Task: estimate the r²SCAN result for TlBa2F7 [R-3, No. 148].
Answer: unit cell volume (hexagonal axes) 3044 Å³, number of formula units Z 18 and volume per atom 16.91 Å³

Task: estimate the EAM (force field) result for PtAu4Ag [Cmc21, No. 36].
Answer: cell volume V 398.0 Å³ and number of formula units Z 4

Task: estimate the vdW-DF3-opt2 result for Sc2ZrZn [P4mm, No. 99].
Answer: conventional cell volume (Z = 1) 83.58 Å³

Task: estimate the GGA-PBEsol result for HfZr2CrN4 [C2, No. 5].
Answer: volume of the unit cell (Z = 4) 352.7 Å³ and volume per atom 11.02 Å³

Task: estimate the r2SCAN+rVV10 result for AlB3O6 [P21/c, No. 14].
Answer: volume of the conventional unit cell (Z = 4) 362.4 Å³

Task: estimate the HSE result for Pt3Li2 [P-3m1, No. 164].
Answer: volume of the conventional unit cell 69.76 Å³, number of atoms in the cell 5 and volume per atom 13.95 Å³

Task: estimate the r²SCAN result for PtSbSe [Pmn21, No. 31].
Answer: unit cell volume 135.7 Å³ and number of atoms in the cell 6

Q: What does PBE+D3(BJ) give for V2S3Te [P3m1]?
A: The unit cell volume is 108.7 Å³ and the number of atoms in the cell is 6.

Q: What does GGA-PBEsol give for Ta6Co7 [R-3m]?
A: The unit cell volume (hexagonal axes) is 515.4 Å³ and the number of atoms in the cell is 39.

Task: estimate the MACE-MPA-0 (machine-learned potential) result for BaPSe3 [P21/c, No. 14].
Answer: conventional cell volume (Z = 4) 611.4 Å³ and volume per atom 30.57 Å³

Q: What does r2SCAN+rVV10 give for C7H3F3O2 [P21/c, No. 14]?
A: The volume of the conventional unit cell is 601.8 Å³ and the number of atoms in the cell is 60.

Task: estimate the PET-OMat-S (machine-learned potential) result for Sn3Ge8Si3 [Cm].
Answer: volume of the conventional unit cell (Z = 2) 711.5 Å³

Q: What does r²SCAN give for ordered Li2MgGa0.5Al0.5 [P-4m2, No. 115]?
A: The unit cell volume (8 atoms) is 140.7 Å³.

Task: estimate the rMS-RPBEl result for Ti2VC3 [Immm].
Answer: volume of the conventional unit cell 117.3 Å³ and number of formula units Z 2

Q: What does GGA-PBEsol give for Co2Pt2Ni3 [C2/m, No. 12]?
A: The unit-cell volume (Z = 2) is 169.2 Å³.

Q: What does r²SCAN give for LiZn2VMoO8 [R3, No. 146]?
A: The volume of the unit cell (hexagonal axes, 117 atoms) is 1730 Å³.

Q: What does AM05 give for KMg4As3 [P4/mmm, No. 123]?
A: The cell volume (Z = 1) is 205.8 Å³.

Task: estimate the GGA-PBE result for TaMoCo6 [P4/mmm].
Answer: unit-cell volume (8 atoms) 94.52 Å³

Q: What does GGA-PBEsol give for RaSnCl6 [R-3, No. 148]?
A: The unit cell volume (hexagonal axes, Z = 3) is 631.8 Å³.

Q: What does r²SCAN give for C14 Laves phase CaLi2 [P63/mmc]?
A: The volume of the unit cell is 341.4 Å³ and the number of atoms in the cell is 12.

Q: What does r²SCAN give for BaCaGe4O10 [P1, No. 1]?
A: The unit-cell volume is 193.0 Å³, the number of formula units Z is 1 and the volume per atom is 12.06 Å³.

Q: What does optB86b-vdW give for OsO2 [P42/mnm, No. 136]?
A: The cell volume is 64.96 Å³, the number of formula units Z is 2 and the volume per atom is 10.83 Å³.

Q: What does GGA-PBEsol give for Ca2YO3 [C2/m, No. 12]?
A: The conventional cell volume (Z = 2) is 161.4 Å³ and the volume per atom is 13.45 Å³.

Q: What does r2SCAN+rVV10 give for Li2Sr2AlN3 [P3m1]?
A: The cell volume (8 atoms) is 103.8 Å³.

Task: estimate the PET-MAD-S 1.6 (machine-learned potential) result for rock-salt SnSe [Fm-3m].
Answer: cell volume 219.2 Å³ and number of formula units Z 4

Task: estimate the HSE result for VTi3C4 [I4/mmm, No. 139].
Answer: cell volume V 153.7 Å³, number of formula units Z 2 and volume per atom 9.605 Å³

Q: What does rev-vdW-DF2 give for SiSbTe3 [Cm, No. 8]?
A: The volume of the conventional unit cell (10 atoms) is 290.4 Å³.

Task: estimate the PET-OMAD-S (machine-learned potential) result for MgYAu2 [Amm2, No. 38].
Answer: cell volume 169.1 Å³ and number of atoms in the cell 8

Q: What does vdW-DF-C09 give for Bi3Cu3Sn2 [Pmm2] (remark: doubtful: it relaxed to a cell whose proportions differ from the given one's by over 8%)?
A: The unit cell volume is 183.4 Å³ and the number of formula units Z is 1.

Task: estimate the LDA result for LaBiAl2O6 [P4/mmm, No. 123].
Answer: unit-cell volume 103.7 Å³, number of atoms in the cell 10 and volume per atom 10.37 Å³

Task: estimate the GGA-PBEsol result for Zr2C [P-3m1].
Answer: conventional cell volume 50.75 Å³ and number of atoms in the cell 3

Q: What does r2SCAN+SOC give for ZrMoN [P4/nmm]?
A: The unit cell volume (Z = 2) is 80.75 Å³.